Simulation summary

- monoclinic bismuth tetroxide (space group #15): r2SCAN+rVV10 unit cell volume (24 atoms) 335.8 Å³, volume per atom 13.99 Å³
- monoclinic Zr$_{4}$S$_{5}$O$_{3}$ (space group #6): DFT-PBEsol unit cell volume 219.0 Å³, number of formula units Z 1
- tetragonal Sr$_{2}$Sb$_{2}$Te (space group #139): r2SCAN+rVV10 unit cell volume (10 atoms) 331.2 Å³
- monoclinic AlRuO$_{4}$ (space group #14): DFT-PBEsol unit cell volume (12 atoms) 115.9 Å³, volume per atom 9.659 Å³
- tetragonal ZnSrAsF (space group #129): DFT-PBEsol unit cell volume 149.8 Å³, number of atoms in the cell 8, volume per atom 18.73 Å³
- TaV15Si8O56 (space group R3): DFT-r2SCAN unit cell volume (hexagonal axes) 3262 Å³, number of formula units Z 3
- ZrCuSi2 (space group P4/nmm): PET-OMat-S (machine-learned potential) unit cell volume 124.4 Å³, number of atoms in the cell 8
- TiSnS4 (space group Imma): MACE-MPA-0 (machine-learned potential) unit cell volume 532.3 Å³, number of atoms in the cell 24